Calculated properties

Crystal & Symmetry & Method & Remark & net spin moment [μ_B/atom] \\
\hline
tetragonal GeMnTm & P4/nmm, no. 129 & r2SCAN & 4f moments left out & 0.00 \\
cubic Ni₇Sc₄Si₆ & Im3̄m, no. 229 & r2SCAN & - & 0.00 \\
BiClF2 & R3m & optB86b-vdW & - & 0.00 \\
triclinic BaS₂Sb₂Te₂ & P1̄, no. 2 & r2SCAN & - & 0.00 \\